Task: estimate the r2SCAN result for Si$_9$P$_4$S$_{12}$ (I$\bar{4}$3m, no. 217).
Answer: total magnetic moment 0.00 μB/formula unit

Task: estimate the HSE06+D3 result for Sb$_3$AsO$_6$ (P$\bar{1}$, no. 2).
Answer: total magnetic moment 0.00 μB/formula unit

Task: estimate the r²SCAN+U result for the sodium barium chromium fluoride Na$_2$Ba$_3$Cr$_4$F$_{20}$ (P2$_1$/c, no. 14).
Answer: total magnetic moment 12.00 μB/formula unit

Q: What does r2SCAN give for orthorhombic potassium tetrathioantimonate?
A: The total magnetic moment is 0.00 μB/formula unit.